Computed values

PBEsol+DMFT gives TaW<sub>2</sub>Cu (Fm-3m, No. 225) an electronic heat capacity coefficient γ of 6.932 mJ/(mol K²).

DFT (r2SCAN) predicts that Pd<sub>2</sub>Cu<sub>2</sub>Ag<sub>7</sub> (C2/m, No. 12) has an energy above hull of 103 meV/atom, a cohesive energy of 3.24 eV/atom, a states at Fermi level of 0.27 per eV per atom, an unenhanced Sommerfeld coefficient of 7.2 mJ/(mol K²) and a density of 10.14 g/cm³.